First-principles data

InMo<sub>3</sub> (Cmmm) by PET-OMat-S (machine-learned potential) -> minimum optical phonon frequency ω<sub>min</sub> at the Γ point (imaginary modes negative) -39.43 1/cm
CsIN<sub>3</sub>Rb (P42<sub>1</sub>2) by r²SCAN -> static dielectric constant ε<sub>0</sub> 6.3
HgPb3STe3 (R3m) by HSE -> theoretical E<sub>g</sub> (direct) 1.369 eV
Sr2CoRuO6 (C2/m) by r²SCAN+U -> single-axis rms displacement u<sub>rms</sub> (Sr, 298 K) 0.083 Å, single-axis rms displacement u<sub>rms</sub> (Co, 298 K) 0.064 Å, single-axis rms displacement u<sub>rms</sub> (Ru, 298 K) 0.053 Å, single-axis rms displacement u<sub>rms</sub> (O, 298 K) 0.091 Å
BaMg<sub>2</sub>O<sub>3</sub> (Immm), under an applied pressure of 4 GPa by GGA-PBEsol (remark: without LO-TO splitting) -> highest optical phonon frequency at Γ 550 1/cm
O<sub>9</sub>Sr<sub>2</sub>V<sub>3</sub> (Cc) by r²SCAN+U -> effective electron mass m*<sub>e</sub> (∥ [101]) 1.2 mₑ
HfTi3N4 (Cmmm), (201) surface, ending in HfTi3N4 over HfTi3N4 by r²SCAN -> electron work function 2.51 eV
NiSc<sub>2</sub>Si<sub>4</sub> (Ibam) by r²SCAN -> DOS within ~0.4 eV of E<sub>F</sub> 0.403 states/eV per atom
CO (carbon monoxide) (Pnma) by diffusion Monte Carlo on cohesion (with LDA's fixed nodes, against r²SCAN+rVV10) -> DMC correction to the cohesive energy 0.01 eV per atom
Ge<sub>7</sub>As<sub>25</sub>Sb<sub>6</sub>Te<sub>62</sub> glass by r²SCAN+rVV10 (remark: a learned potential made the glass) -> mass density ρ<sub>m</sub> 5.469 g/cm3, Young's modulus of elasticity 20.444 GPa, mean coordination 2.590, average nearest-neighbor bond length 2.708 Å, formation energy per atom 0.087 eV per atom
BiCuSe2 (Pnma), holes by r²SCAN + spin-orbit coupling (remark: The undoped crystal's own electrons and holes change the coefficient by 10 μV/K or more up to 10¹⁹ per cm³ at 600 K and up to 10²⁰ at 900 K, and the second set's often at heavier doping and lower temperature too. Those values, of which some even have their sign reversed, hang on the gap, and on giving electrons and holes the same relaxation time. r2SCAN usually makes a gap too narrow) -> maximum PF/τ at 300 K 8.8 ×10¹⁰ W/(m K² s), maximum PF/τ at 600 K 27 ×10¹⁰ W/(m K² s), maximum PF/τ at 900 K 42 ×10¹⁰ W/(m K² s)
C<sub>16</sub>H<sub>12</sub>BrNO<sub>2</sub> (P-1) by r²SCAN+rVV10 -> atomic volume 9.9 Å3/atom